tetragonal HgBeS2 (P4/mmm, tetragonal) by PET-OMAD-S (machine-learned potential) → cell volume (4 atoms) 67.58 Å³
tetragonal ZrMoAl6 (P4/mmm, tetragonal) by BEEF-vdW → unit-cell volume (8 atoms) 130.0 Å³, volume per atom 16.25 Å³
NiFe (P-6m2) by PET-OMat-S (machine-learned potential) → cell volume V 22.42 Å³, number of atoms in the cell 2, volume per atom 11.21 Å³
orthorhombic Mg3Hf2TiZr3Pd3 (Cmm2, orthorhombic) by r²SCAN → cell volume (24 atoms) 467.7 Å³
tetragonal Mn4Fe2Pd2Co3Ni (I4mm, tetragonal) by GGA-PBEsol → unit-cell volume (Z = 2) 292.5 Å³, volume per atom 12.19 Å³
triclinic Sn2GeSiO8 (P-1, triclinic) by rigid-ion Morse (force field) → unit cell volume (12 atoms) 124.1 Å³
roquesite (copper indium sulfide) by GGA-PBEsol → unit cell volume (Z = 4) 332.0 Å³
trigonal Pd3AgCu2 (P-3m1, trigonal) by GGA-PBEsol → unit cell volume 83.44 Å³, number of atoms in the cell 6
tetragonal Mg3Ag12Ga (P4/mmm, tetragonal) by r²SCAN → cell volume V 277.3 Å³, number of atoms in the cell 16
rhombohedral Zn3Ga2O6 (R3m, rhombohedral) by GGA-PBEsol → conventional cell volume (hexagonal axes, Z = 3) 365.3 Å³
tetragonal BaCaHf2O6 (I-42m, tetragonal) by GGA-PBE → unit cell volume (20 atoms) 280.9 Å³
trigonal ZrHf2S3Se3 (P3m1, trigonal) by rVV10 → cell volume 219.1 Å³, number of atoms in the cell 9
hexagonal Na2MgTl (P63/mmc, hexagonal) by r²SCAN → volume of the unit cell (Z = 2) 228.4 Å³
orthorhombic BaZn2GaSn (Fmm2, orthorhombic) by r²SCAN → cell volume V (Z = 4) 475.3 Å³, volume per atom 23.77 Å³
monoclinic Ga2Si2O7 (C2/m, monoclinic) by HSE → volume of the unit cell (22 atoms) 228.4 Å³
monoclinic KVPS5 (C2/m, monoclinic) by r2SCAN+rVV10 → unit cell volume (32 atoms) 753.6 Å³
cubic Mg6Ga2N (Fm-3m, cubic) by MS2 → unit-cell volume 627.4 Å³, number of atoms in the cell 36
hexagonal Ni3Ge (P63/mmc, hexagonal) by r²SCAN → conventional cell volume 88.25 Å³, number of formula units Z 2
AgGaTeS (Cc) by r2SCAN+rVV10 → unit-cell volume 405.4 Å³, number of formula units Z 4
monoclinic Ca3Ga4Pb2 (C2/m, monoclinic) by GGA-PBEsol → volume of the conventional unit cell 434.9 Å³, number of atoms in the cell 18
TiNiCuSi2 (I-4m2) by HISS → unit-cell volume 128.0 Å³, number of atoms in the cell 10
tetragonal InPS4 (I-4, tetragonal) by GGA-PBEsol → volume of the unit cell (Z = 2) 286.0 Å³, volume per atom 23.83 Å³
monoclinic HfTi2N4 (C2/m, monoclinic) by r²SCAN → conventional cell volume (28 atoms) 288.7 Å³
Rb6H4ClF (C2/m) by PET-MAD-S 1.6 (machine-learned potential) → cell volume V (Z = 2) 658.8 Å³